First-principles data

revPBE gives TiPdPt2Si4 [Pm, No. 6] a volume of the unit cell of 125.5 Å³ and a number of atoms in the cell of 8.
GAM gives LaSi3 [Pm-3m] a volume of the unit cell (Z = 1) of 65.20 Å³ and a volume per atom of 16.30 Å³.
DFT (PBEsol) predicts that Ni2PtI9 [P3] has a volume of the unit cell of 366.9 Å³, a number of atoms in the cell of 12 and a volume per atom of 30.58 Å³.
B1WC predicts that ordered MgS0.25Te0.75 [Amm2, No. 38] has a volume of the unit cell (16 atoms) of 479.9 Å³.
DFT (r2SCAN) predicts that CsCl-type MnNi has a volume of the unit cell (Z = 1) of 24.91 Å³ and a volume per atom of 12.45 Å³.
DFT (PBE) predicts that Zr3Ti2N5 [R-3m, No. 166] has a volume of the unit cell (hexagonal axes) of 333.7 Å³ and a number of formula units Z of 3.
DFT (PBEsol) predicts that SnSi8C [R3m, No. 160] has a volume of the unit cell (hexagonal axes) of 575.9 Å³ and a number of atoms in the cell of 30.
HSEsol gives Bi16Au12CeLa11 [P-4, No. 81] a volume of the unit cell of 1073 Å³ and a number of formula units Z of 1.
DFT (r2SCAN) gives NbMn3O8 [Cmmm, No. 65] a volume of the unit cell of 241.9 Å³, a number of atoms in the cell of 24 and a volume per atom of 10.08 Å³.
DFT (PBE) gives Os2AcP2 [I4/mmm, No. 139] a volume of the unit cell (10 atoms) of 191.2 Å³ and a volume per atom of 19.12 Å³.
DFT (r2SCAN) predicts that Dy5S4 [R-3m, No. 166] has a volume of the unit cell (hexagonal axes, Z = 3) of 607.2 Å³ and a volume per atom of 22.49 Å³.
r²SCAN+U gives SnMn2F12 [R-3, No. 148] a volume of the unit cell (hexagonal axes) of 592.6 Å³, a number of atoms in the cell of 45 and a volume per atom of 13.17 Å³.
vdW-DF-C09 gives BiSbTe4 [C2/m, No. 12] a volume of the unit cell (Z = 2) of 388.5 Å³.
DFT (PBE) gives antifluorite Be2B [Fm-3m] a volume of the unit cell of 95.48 Å³, a number of formula units Z of 4 and a volume per atom of 7.957 Å³.
DFT (r2SCAN) gives ZnCuMg14 [P-6m2, No. 187] a volume of the unit cell (Z = 1) of 333.0 Å³.
optPBE-vdW predicts that In3Ti5 [Cmmm, No. 65] has a volume of the unit cell (16 atoms) of 302.3 Å³.
DFT (r2SCAN) gives Mo2NiB2 [P4/mbm] a volume of the unit cell of 102.8 Å³ and a number of formula units Z of 2.
PET-MAD-S 1.6 (machine-learned potential) gives Y7LuC3N [R3m] a volume of the unit cell (hexagonal axes, Z = 3) of 809.7 Å³ and a volume per atom of 22.49 Å³.
r²SCAN+U+rVV10 gives V2TiO7 [C2/c, No. 15] a volume of the unit cell of 408.4 Å³ and a number of formula units Z of 4.
DFT (r2SCAN) predicts that PbPtMgLi [F-43m, No. 216] has a volume of the unit cell (16 atoms) of 286.1 Å³.
r²SCAN+D4 predicts that Lu2Te5O13 [P-1, No. 2] has a volume of the unit cell of 592.0 Å³ and a number of formula units Z of 2.
Stillinger-Weber (force field) predicts that wurtzite HgSe has a volume of the unit cell (Z = 2) of 112.6 Å³.
rVV10 gives ZrSnS2Te2 [Cm, No. 8] a volume of the unit cell (12 atoms) of 345.3 Å³.
HISS predicts that NiV [P4/mmm, No. 123] has a volume of the unit cell (2 atoms) of 22.72 Å³.
PET-MAD-S 1.6 (machine-learned potential) predicts that Ga2SSe2 [C2/m, No. 12] has a volume of the unit cell of 436.4 Å³, a number of atoms in the cell of 20 and a volume per atom of 21.82 Å³.
MACE-MPA-0 (machine-learned potential) gives SnHgAg2S2Se2 [C2, No. 5] a volume of the unit cell of 436.5 Å³, a number of formula units Z of 2 and a volume per atom of 27.28 Å³.
DFT (r2SCAN) predicts that IrCuBi2O6 [P21/c, No. 14] has a volume of the unit cell of 251.8 Å³, a number of atoms in the cell of 20 and a volume per atom of 12.59 Å³.
r²SCAN+D3(BJ) predicts that PtVSnS6 [Cm, No. 8] has a volume of the unit cell (Z = 2) of 359.9 Å³ and a volume per atom of 19.99 Å³.
DFT (PBE) predicts that Zr2SrBaO6 [P4/mmm, No. 123] has a volume of the unit cell of 148.1 Å³ and a number of formula units Z of 1.
PET-MAD-S 1.6 (machine-learned potential) predicts that CdTi8 [I4/mmm, No. 139] has a volume of the unit cell (18 atoms) of 319.5 Å³.
DFT (r2SCAN) predicts that LiZnGaS2 [R3m] has a volume of the unit cell (hexagonal axes) of 277.7 Å³, a number of atoms in the cell of 15 and a volume per atom of 18.51 Å³.
DFT (PBEsol) gives Cd2LaS3 [P-3m1] a volume of the unit cell (Z = 1) of 129.7 Å³ and a volume per atom of 21.61 Å³.